DFT results

With r2SCAN, we obtain for the 99Ru Mössbauer effect in KRu2O6 in P-31m an isomer shift at Ru nuclei with respect to a metallic Ru absorber of 0.17 mm/s, an electric quadrupole interaction parameter eQV_zz for ruthenium of -0.12 mm/s, an electric field gradient V_zz at Ru of -1.58 ×10²¹ V/m² and an EFG asymmetry parameter η at the Ru site of 0.33.
With r2SCAN, we obtain for the 99Ru Mössbauer effect in HfFeRuSn in F-43m an isomer shift at Ru nuclei with respect to a metallic Ru absorber of -0.41 mm/s, an electric quadrupole interaction parameter eQV_zz for ruthenium of 0.01 mm/s, an electric field gradient V_zz at Ru of 0.108 ×10²¹ V/m² and an EFG asymmetry parameter η at the Ru site of 0.00.